DFT results

Formula	Space group	Functional	Result
AgGaZn2	Imm2	r2SCAN	energy above hull 83 meV/atom; cohesive energy 2.12 eV/atom; states at Fermi level 0.29 per eV per atom; unenhanced Sommerfeld coefficient 2.72 mJ/(mol K²); density 8.17 g/cm³
Ag4Au4In3	Immm	r2SCAN	energy above hull 69 meV/atom; cohesive energy 3.05 eV/atom; states at Fermi level 0.30 per eV per atom; unenhanced Sommerfeld coefficient 7.7 mJ/(mol K²); density 12.52 g/cm³; formation energy with spin-orbit coupling -0.105 eV/atom
IrNi2Sc3Sn3	P-62m	r2SCAN	energy above hull 41 meV/atom; cohesive energy 4.95 eV/atom; states at Fermi level 0.41 per eV per atom; unenhanced Sommerfeld coefficient 8.73 mJ/(mol K²); density 8.10 g/cm³; formation energy with spin-orbit coupling -0.693 eV/atom
AuSTe2	P-1	r2SCAN+rVV10	energy above hull 121 meV/atom; cohesive energy 2.94 eV/atom; states at Fermi level 0.32 per eV per atom; unenhanced Sommerfeld coefficient 3.04 mJ/(mol K²); density 7.53 g/cm³; formation energy with spin-orbit coupling 0.043 eV/atom
IrRhTi2	Fm-3m	r2SCAN	energy above hull 52 meV/atom; cohesive energy 6.33 eV/atom; states at Fermi level 0.90 per eV per atom; unenhanced Sommerfeld coefficient 8.48 mJ/(mol K²); density 10.92 g/cm³; formation energy with spin-orbit coupling -0.842 eV/atom
Mn2PtZn	F-43m	r2SCAN	energy above hull 44 meV/atom; cohesive energy 3.84 eV/atom; states at Fermi level 0.57 per eV per atom; unenhanced Sommerfeld coefficient 5.40 mJ/(mol K²); density 10.67 g/cm³; formation energy with spin-orbit coupling -0.433 eV/atom
AlPt4Ti3	Pmma	r2SCAN	energy above hull 46 meV/atom; cohesive energy 6.03 eV/atom; states at Fermi level 0.65 per eV per atom; unenhanced Sommerfeld coefficient 12.16 mJ/(mol K²); density 12.97 g/cm³; formation energy with spin-orbit coupling -0.973 eV/atom
InMg2Pd	P4/mmm	r2SCAN	energy above hull 0.0 meV/atom; cohesive energy 2.94 eV/atom; states at Fermi level 0.25 per eV per atom; unenhanced Sommerfeld coefficient 2.36 mJ/(mol K²); density 5.90 g/cm³
AsC2Nb4P	P-6m2	r2SCAN	energy above hull 6 meV/atom; cohesive energy 6.72 eV/atom; states at Fermi level 0.35 per eV per atom; unenhanced Sommerfeld coefficient 6.56 mJ/(mol K²); density 7.43 g/cm³
Ce3Cs4NaTe8	R-3m	r2SCAN+rVV10	energy above hull 60 meV/atom; cohesive energy 3.78 eV/atom; states at Fermi level 0.70 per eV per atom; unenhanced Sommerfeld coefficient 26.4 mJ/(mol K²); density 5.07 g/cm³; formation energy with spin-orbit coupling -1.450 eV/atom
Cr8Cu3InS16	R3m	r2SCAN	energy above hull 5 meV/atom; cohesive energy 4.12 eV/atom; states at Fermi level 0.29 per eV per atom; unenhanced Sommerfeld coefficient 19.0 mJ/(mol K²); density 4.14 g/cm³
GaIr2Li4Si	P-4m2	r2SCAN	energy above hull 26 meV/atom; cohesive energy 4.02 eV/atom; states at Fermi level 0.28 per eV per atom; unenhanced Sommerfeld coefficient 5.20 mJ/(mol K²); density 8.40 g/cm³; formation energy with spin-orbit coupling -0.499 eV/atom